Zn3CuTa2 in R-3m, rhombohedral
functional: r2SCAN meta-GGA
unit-cell volume (hexagonal axes): 256.9 Å³
number of formula units Z: 3

Mn2SrBaO6 in P-6m2, hexagonal
functional: MACE-MPA-0 (machine-learned potential)
remark: not the ground state
cell volume: 138.1 Å³
number of atoms in the cell: 10

B2 MgAg in Pm-3m, cubic
functional: r2SCAN meta-GGA
conventional cell volume: 35.94 Å³
number of formula units Z: 1

(NO2)NO2Cl2F4 in P1
functional: r2SCAN+D4
volume of the conventional unit cell (12 atoms): 192.1 Å³

AlNi3RbO8 in R3m, rhombohedral
functional: r2SCAN+rVV10
unit cell volume (hexagonal axes, Z = 3): 539.8 Å³
volume per atom: 13.84 Å³

cubic perovskite TiPbO3
functional: MS2
volume of the conventional unit cell: 60.86 Å³
number of formula units Z: 1

SnO2 in P6422
functional: DFT-LDA
cell volume V (Z = 3): 199.7 Å³

Y9Bi2RuSe6 in R-3
functional: r2SCAN+rVV10
unit cell volume (hexagonal axes): 1380 Å³
number of formula units Z: 3

C40 VSi2
functional: r2SCAN meta-GGA
unit-cell volume: 112.4 Å³
number of formula units Z: 3
volume per atom: 12.49 Å³

Hf5Mo in Cmmm
functional: r2SCAN meta-GGA
unit cell volume: 252.9 Å³
number of formula units Z: 2

Ga3RhY3Ge2 in P-62m, hexagonal
functional: r2SCAN meta-GGA
unit-cell volume: 175.7 Å³
number of atoms in the cell: 9

LiOH in P4/nmm, tetragonal
functional: r2SCAN+D3(BJ)
unit cell volume (6 atoms): 50.02 Å³
volume per atom: 8.336 Å³

Be4Mg2La3P3N12 in C2, monoclinic
functional: HSE06 hybrid DFT
volume of the unit cell (48 atoms): 533.3 Å³

C26H10F2N4S2 in P-1, triclinic
functional: rVV10
unit cell volume (44 atoms): 484.4 Å³

Ca4Mn4P4CN3 in I4mm
functional: SevenNet-l3i5 (machine-learned potential)
unit-cell volume (Z = 2): 453.5 Å³
volume per atom: 14.17 Å³

Ti2Pm2O7 in P21, monoclinic
functional: r2SCAN meta-GGA
volume of the conventional unit cell (Z = 4): 539.0 Å³

GdCs5O4 in Pmmn, orthorhombic
functional: r2SCAN meta-GGA
cell volume (20 atoms): 582.8 Å³
volume per atom: 29.14 Å³

D03 Fe3Si
functional: TM
volume of the unit cell: 170.6 Å³
number of formula units Z: 4
volume per atom: 10.66 Å³

Mg4Cu3In in P4/mmm
functional: PET-OMAD-S (machine-learned potential)
remark: doubtful: it relaxed to a cell whose proportions differ from the given one's by over 8%
unit cell volume: 133.6 Å³
number of atoms in the cell: 8

NbW2Ta in Immm, orthorhombic
functional: r2SCAN+D3(BJ)-ATM+SOC
unit-cell volume: 133.2 Å³
number of formula units Z: 2

EuGeN2 in I-42d, tetragonal
functional: r2SCAN meta-GGA
conventional cell volume: 224.6 Å³
number of formula units Z: 4
volume per atom: 14.04 Å³

Ni7CoSi2 in I4/mmm, tetragonal
functional: GGA-PBEsol
remark: not the ground state
unit cell volume (Z = 2): 228.1 Å³

kesterite ZnCu2GeTe4
functional: GGA-PBEsol
unit cell volume: 427.2 Å³
number of atoms in the cell: 16

SnGe2S3 in Cm, monoclinic
functional: GGA-PBEsol
remark: doubtful: it relaxed to a cell whose proportions differ from the given one's by over 8%
volume of the conventional unit cell (Z = 2): 256.2 Å³
volume per atom: 21.35 Å³